Computed values

HSE06 hybrid DFT gives CsCl-type CsBr (Pm-3m, no. 221) a unit cell volume of 82.89 Å³ and a number of formula units Z of 1.

DFT (PBE) predicts that Ta10Ge3Si3 (Fmm2, no. 42) has a unit cell volume of 1052 Å³ and a number of formula units Z of 4.

r2SCAN meta-GGA gives Cs4P2Se6·4H2O (Pnnm, no. 58) a unit-cell volume of 1012 Å³ and a number of formula units Z of 2.

r2SCAN meta-GGA predicts that MgAgF3 (R-3, no. 148) has a unit-cell volume (hexagonal axes) of 399.9 Å³ and a number of formula units Z of 6.

TPSS gives VW3Ge4Si4 (Imm2) a unit cell volume (24 atoms) of 337.2 Å³.

PET-OMat-S (machine-learned potential) gives alpha-Bi a unit cell volume (hexagonal axes, 6 atoms) of 220.0 Å³.

PET-OMat-S (machine-learned potential) predicts that NiMoV2 (P4/mmm, no. 123) has a conventional cell volume of 53.44 Å³ and a number of atoms in the cell of 4.

DFT-LDA predicts that FeCoPt (C2/m) has a cell volume of 145.4 Å³, a number of atoms in the cell of 12 and a volume per atom of 12.12 Å³.

HSE06 hybrid DFT gives PtAlLa2Ge2 (Pc, no. 7) a conventional cell volume (12 atoms) of 279.9 Å³ and a volume per atom of 23.32 Å³.

r2SCAN meta-GGA gives Sc3Ru4In (Im-3m) a unit cell volume of 261.1 Å³ and a number of atoms in the cell of 16.

PET-MAD-S 1.6 (machine-learned potential) predicts that Si2GeSn (R3m, no. 160) has a unit-cell volume (hexagonal axes) of 292.6 Å³, a number of atoms in the cell of 12 and a volume per atom of 24.39 Å³.

DFT-LDA predicts that GeTe (Ibam, no. 72) has a volume of the unit cell (Z = 8) of 544.2 Å³ and a volume per atom of 34.01 Å³.